We ran r²SCAN on monoclinic potassium dichromate [C2/c] and found that its E_f is -2.0 eV atom⁻¹. When K2Cr2O7 (α, P-1) is measured, the formation enthalpy is -2033 kJ/mol (298 K).

When monoclinic Al2Pd4Y3 [C2/m] is calculated with r²SCAN, the E_f is -0.9 eV atom⁻¹.

When KFePt3O8 [Cm] is calculated with r²SCAN, the E_f is -1.0 eV atom⁻¹.

We ran r²SCAN on hexagonal Al3AgTa2 [P63/mmc] and found that its E_f is -0.3 eV atom⁻¹.

When cubic Ru2MnV [Fm-3m] is calculated with r²SCAN, the E_f is -0.3 eV atom⁻¹.

We ran r²SCAN on orthorhombic NiCoCr2Ta2 [Amm2] and found that its E_f is -0.1 eV atom⁻¹.

When trigonal Al9RuMo2 [P312] is calculated with PET-MAD-S 1.6 (machine-learned potential), the E_f is -0.3 eV atom⁻¹.

When orthorhombic Cu2P8Se3Br2 [Pbcm] is calculated with r²SCAN+rVV10, the E_f is -0.2 eV atom⁻¹.

When LuThNi10 [Pmmm] is calculated with r²SCAN, the E_f is -0.3 eV atom⁻¹.

We ran r²SCAN+rVV10 on tetragonal GaRb4Br5 [I4] and found that its E_f is -1.7 eV atom⁻¹.

When tetragonal CaSiO2S [P4mm] is calculated with LAK, the E_f is -2.4 eV atom⁻¹.

When Ti2TaAl [P4/mmm] is calculated with RPA@r²SCAN, the E_f is -0.2 eV atom⁻¹.

We ran r²SCAN+U on tetragonal MoTaMnO6 [P42nm] and found that its E_f is -2.5 eV atom⁻¹.

When rhombohedral GdTlS2 [R-3m] is calculated with r²SCAN+rVV10, the E_f is -1.7 eV atom⁻¹.

We ran HSE06+D3(BJ) on Sn3S3Se2Te [P3m1] (remark: doubtful: it includes the strain energy of another functional's geometry) and found that its E_f is -0.1 eV atom⁻¹.

We ran r²SCAN+D4 on 1T-platinum diselenide and found that its E_f is -0.5 eV atom⁻¹.

When Li2TaNbOs2Si2 [P-4m2] is calculated with r²SCAN, the E_f is -0.5 eV atom⁻¹.

When rhombohedral Al3Tl2RbF12 [R-3m] is calculated with r²SCAN, the E_f is -3.4 eV atom⁻¹.

We ran rSCAN on hexagonal SnCr3Ge2 [P6/mmm] (remark: doubtful: it includes the strain energy of another functional's geometry) and found that its E_f is 0.2 eV atom⁻¹.

When trigonal Fe31Si12 [P321] is calculated with r²SCAN, the E_f is -0.2 eV atom⁻¹.

When KGe3TaO9 [P-6c2] is calculated with r²SCAN, the E_f is -2.2 eV atom⁻¹.

We ran GGA-PBEsol on triclinic Zn4CdMgS2Se4 [P1] and found that its E_f is -0.8 eV atom⁻¹.

We ran r²SCAN on tetragonal Ni2ScAs2 [P4/nmm] and found that its E_f is -0.7 eV atom⁻¹.

We ran r²SCANh on orthorhombic Zn8MgCa7O16 [Pmn21] (no spin) and found that its E_f is -2.4 eV atom⁻¹.

When triclinic Al4Te4BrClI2 [P1] is calculated with PET-OMAD-S (machine-learned potential) (remark: doubtful: it includes the strain energy of another functional's geometry), the E_f is -0.7 eV atom⁻¹.

When orthorhombic PtCuO2 [Pmna] is calculated with r²SCAN, the E_f is -0.7 eV atom⁻¹.

We ran LAK on hafnium nickel tin half-Heusler and found that its E_f is -0.5 eV atom⁻¹.

When monoclinic Fe3MgP2 [C2/m] is calculated with r²SCAN, the E_f is -0.4 eV atom⁻¹.

We ran r²SCAN on orthorhombic YLaSb2Se6 [Pmn21] and found that its E_f is -1.2 eV atom⁻¹.

When monoclinic TaAsO6Te [P21] is calculated with r²SCAN+rVV10, the E_f is -1.9 eV atom⁻¹.

We ran r²SCAN on orthorhombic CuCo2La [Pmmn] and found that its E_f is 0.0 eV atom⁻¹.

We ran r²SCAN on PdS2 [Pnnm] and found that its E_f is -0.3 eV atom⁻¹. Experimentally, PdS2 (Pbca) has a formation enthalpy of -19.4 kcal/mol, or -0.28 eV/atom (298 K).